- CuNiF6 (No. 2): r2SCAN+U volume of the conventional unit cell (Z = 1) 86.08 Å³, volume per atom 10.76 Å³
- Mg4Pd5Ag (P4/mmm): r²SCAN volume of the conventional unit cell (10 atoms) 157.4 Å³
- AcRhPo (No. 216): r2SCAN+rVV10 volume of the conventional unit cell 342.8 Å³, number of formula units Z 4
- NaK2AgO2 (I4/mmm): r2SCAN+D3(BJ) volume of the conventional unit cell 248.0 Å³, number of atoms in the cell 12
- NbW2S3Se3 (Cm): r2SCAN+D3(BJ) volume of the conventional unit cell 354.1 Å³, number of formula units Z 2
- Al3N2P (No. 156): RPBE volume of the conventional unit cell 82.13 Å³, number of formula units Z 1
- La3TaS7 (P63mc): r²SCAN volume of the conventional unit cell (22 atoms) 555.7 Å³
- Sr2Se7O16 (No. 1): GGA-PBEsol volume of the conventional unit cell (25 atoms) 421.5 Å³
- Rh5Pd (No. 164): MACE-MPA-0 (machine-learned potential) volume of the conventional unit cell 85.95 Å³, number of atoms in the cell 6
- KNa5H5F (No. 12): r2SCAN+rVV10 volume of the conventional unit cell (24 atoms) 353.5 Å³, volume per atom 14.73 Å³
- Ba2GdSbO6 (No. 225): PBE+U volume of the conventional unit cell (Z = 4) 629.6 Å³, volume per atom 15.74 Å³
- ordered inverse spinel Mg2TiO4: r2SCAN+U volume of the conventional unit cell (Z = 4) 300.7 Å³
- CsCl-type CsBr (No. 221): LDA volume of the conventional unit cell (2 atoms) 70.44 Å³, volume per atom 35.22 Å³
- Pt4Sn6Sb3Te3 (R3): r²SCAN volume of the conventional unit cell (hexagonal axes) 1280 Å³, number of formula units Z 3
- ZrTiO4 (Pmma): GGA-PBEsol volume of the conventional unit cell (12 atoms) 152.9 Å³
- BaNd2ZnO5 (No. 140): r²SCAN volume of the conventional unit cell 529.9 Å³, number of atoms in the cell 36, volume per atom 14.72 Å³
- Hg3MoO6 (No. 5): r2SCAN+rVV10 volume of the conventional unit cell (20 atoms) 304.0 Å³
- Ba2Mo3RuP4 (P42/mcm): GGA-PBE volume of the conventional unit cell 418.6 Å³, number of atoms in the cell 20
- TaSeTe (No. 160): PBE+D3(BJ) volume of the conventional unit cell (hexagonal axes) 210.0 Å³, number of formula units Z 3
- KNi2P (No. 194): r²SCAN volume of the conventional unit cell (Z = 2) 150.3 Å³
- Sc3Cu2Cd (No. 123): HSE06 volume of the conventional unit cell 113.7 Å³, number of formula units Z 1
- NaTl2ScCl6 (No. 14): r2SCAN+rVV10 volume of the conventional unit cell 526.6 Å³, number of formula units Z 2
- MgPbSe2 (P4/mmm): PET-OMAD-S (machine-learned potential) volume of the conventional unit cell 100.0 Å³, number of formula units Z 1, volume per atom 25.01 Å³
- SnGeS2 (No. 26): LDA volume of the conventional unit cell 170.4 Å³, number of formula units Z 2